Ag₂SbAlS₄ (I4̄, no. 82) was studied in BEEF-vdW, where its unit cell volume equals 403.5 Å³ and its number of atoms in the cell equals 16.
Within rev-vdW-DF2, ZrRu<sub>3</sub>B (No. 221) is found to have a conventional cell volume of 69.40 Å³, a number of atoms in the cell of 5 and a volume per atom of 13.88 Å³.
Within N12, Ca<sub>2</sub>Co<sub>2</sub>BSi (No. 12) is found to have a volume of the unit cell (12 atoms) of 205.8 Å³.
Within r2SCAN meta-GGA, KLaTe<sub>2</sub> (No. 166) is found to have a unit cell volume (hexagonal axes) of 471.5 Å³ and a number of atoms in the cell of 12.
Ti<sub>2</sub>Ga (No. 194) was studied in HSE06+D3, where its unit-cell volume (Z = 2) equals 91.44 Å³.
Within r2SCAN meta-GGA, LuNi<sub>4</sub>As<sub>2</sub> (No. 136) is found to have a cell volume V (Z = 2) of 189.4 Å³ and a volume per atom of 13.53 Å³.
Within r2SCAN meta-GGA, Ta2Hf2Ru (I4/mmm) is found to have a cell volume V of 187.5 Å³ and a number of atoms in the cell of 10.
Within r2SCAN+rVV10, LiBaIn<sub>2</sub>I<sub>5</sub> (No. 36) is found to have a conventional cell volume of 1378 Å³ and a number of formula units Z of 4.
Within AM05, Ti5Ga (Cmmm) is found to have a unit cell volume of 194.0 Å³ and a number of formula units Z of 2.
Within SevenNet-0 (machine-learned potential), NbNiSi (No. 93) is found to have a conventional cell volume of 187.1 Å³, a number of atoms in the cell of 12 and a volume per atom of 15.59 Å³.
Within PET-MAD-S 1.6 (machine-learned potential), TaRh (Pmma) is found to have a volume of the conventional unit cell (Z = 6) of 187.1 Å³ and a volume per atom of 15.59 Å³.
Within HSE06 hybrid DFT, AuPd<sub>2</sub>NiSn<sub>2</sub> (No. 156) is found to have a cell volume (Z = 1) of 98.48 Å³.
Y3Ga8 (Immm) was studied in r2SCAN+rVV10, where its unit cell volume (22 atoms) equals 432.1 Å³.
Within r2SCAN meta-GGA, Ba3IrO6 (C2/m) is found to have a volume of the conventional unit cell of 336.4 Å³ and a number of atoms in the cell of 20.
Within r2SCAN meta-GGA, BeMgGe2As4 (I-42m) is found to have a conventional cell volume (Z = 2) of 353.3 Å³.
NICl6 (P-421m) was studied in r2SCAN+D3(BJ), where its cell volume (Z = 2) equals 454.3 Å³.